DFT results

Compound  Space group  Theory  Result
Pb3SnSe4  R-3m  HSE06  unit-cell volume (hexagonal axes) 692.4 Å³; number of formula units Z 3
ordered Ga0.75Al0.25As  Amm2  HSE06  cell volume V 367.1 Å³; number of atoms in the cell 16; volume per atom 22.94 Å³
Ti2Ta4Si3C3  C2/c  r2SCAN  unit cell volume (48 atoms) 640.3 Å³
Ho5In3  I4/mcm  r2SCAN  unit cell volume (32 atoms) 879.7 Å³; volume per atom 27.49 Å³
NbRuRhGa  P4mm  PET-OMat-S (machine-learned potential)  unit-cell volume (Z = 1) 60.22 Å³
ordered SnS0.25Se0.25Te0.5  R-3m  AM05  cell volume (hexagonal axes) 672.1 Å³; number of atoms in the cell 24; volume per atom 28.01 Å³
Cu3Al  I4/mmm  PBEsol  conventional cell volume 95.62 Å³; number of atoms in the cell 8
B3As2Sb  P3m1  LDA  volume of the unit cell (Z = 1) 87.75 Å³; volume per atom 14.63 Å³
C  Fd-3m  LCBOP (force field)  conventional cell volume 45.32 Å³; number of atoms in the cell 8
Sr3HfSnO7  I4mm  PBEsol  cell volume V 344.2 Å³; number of formula units Z 2
Heusler Co2MnGa  Fm-3m  PBEsol  conventional cell volume 180.9 Å³; number of formula units Z 4
ScNi3PtAu  R3m  HSE06  cell volume (hexagonal axes) 251.1 Å³; number of atoms in the cell 18
CaCoN  P4/mmm  r2SCAN  conventional cell volume 45.06 Å³; number of formula units Z 1
KSbB2O6  Cc  r2SCAN  conventional cell volume (Z = 4) 492.8 Å³
K2Te2O7  Imma  r2SCAN  conventional cell volume 609.0 Å³; number of atoms in the cell 44; volume per atom 13.84 Å³
Cu2FeAlO5  P-1  r2SCAN+U  volume of the unit cell (Z = 2) 182.0 Å³
NaLi3(SO4)2  C2  HSE06  unit cell volume 312.2 Å³; number of formula units Z 2; volume per atom 11.15 Å³
SiNiGe  Pnma  PET-OMat-S (machine-learned potential)  unit cell volume (Z = 4) 175.0 Å³; volume per atom 14.58 Å³
TaNbSb2  Imm2  r2SCAN  unit-cell volume 170.0 Å³; number of formula units Z 2
Y2NiRu  P4/mmm  r2SCAN  unit cell volume 77.44 Å³; number of atoms in the cell 4
LiAuSi2  P-6m2  HSE06  cell volume (Z = 1) 126.9 Å³
SnGe5Se3S3  Cm  PET-OMat-S (machine-learned potential)  conventional cell volume (Z = 2) 559.5 Å³
VS2N3Cl2  P-1  rev-vdW-DF2  cell volume 290.5 Å³; number of formula units Z 2
Sc2InN3  P21/m  PET-MAD-S 1.6+D3(BJ) (machine-learned potential)  unit cell volume (Z = 2) 139.3 Å³
ordered Zn0.5Cd1.5TaPd9  I4mm  HSE06  volume of the unit cell (48 atoms) 746.2 Å³; volume per atom 15.54 Å³
CuGa2RhS5  Cm  r2SCAN+rVV10  conventional cell volume 1706 Å³; number of atoms in the cell 90; volume per atom 18.96 Å³
permingeatite (Cu3SbSe4)  -  PET-OMat-S (machine-learned potential)  conventional cell volume (Z = 2) 372.4 Å³
CsMg3CdP3  Pmm2  PBEsol  volume of the conventional unit cell 197.3 Å³; number of atoms in the cell 8
Fe4AlGeO8  Cm  r2SCAN  cell volume V (Z = 4) 583.5 Å³; volume per atom 10.42 Å³
V5Si3 (pentavanadium trisilicide)  I4/mcm  PBEsol  cell volume 405.1 Å³; number of formula units Z 4
La2IrNi2  Immm  PET-OMat-S (machine-learned potential)  cell volume 199.3 Å³; number of formula units Z 2
Ni2Pd6CuAu3Al6  Cm  r2SCAN  unit cell volume 1020 Å³; number of formula units Z 4; volume per atom 14.17 Å³